* Hf2AlN MAX phase: DFT (r2SCAN) conventional cell volume 125.0 Å³, number of atoms in the cell 8, volume per atom 15.63 Å³
* HfScIr2 (space group Pm-3m): DFT-PBEsol unit cell volume (16 atoms) 268.4 Å³
* PtNiGa2 (space group P4/mmm): DFT-PBEsol volume of the conventional unit cell (4 atoms) 53.22 Å³
* NbAsO4 (space group Pnma): r²SCAN+D4 unit cell volume (Z = 4) 328.1 Å³